[PET-MAD-S 1.6 (machine-learned potential)] CdHgZn2S4 (No. 121): unit cell volume = 359.5 Å³, number of formula units Z = 2